orthorhombic F₇Fe₂Na₂ (space group Imma) was studied in r2SCAN+U, where its total spin moment per formula unit equals 1.00 μB. triclinic AgAsO₃ (space group P-1) was studied in DFT (PBEsol), where its magnetic moment equals 0.00 μB/formula unit. Within r2SCAN meta-GGA, orthorhombic AlCuSSe (space group I2₁2₁2₁) is found to have a net moment per formula unit of 0.00 μB. Within r2SCAN meta-GGA, hexagonal As₂IrLa₂ (space group P6₃/mmc) is found to have a magnetic moment of 0.2 μB per formula unit.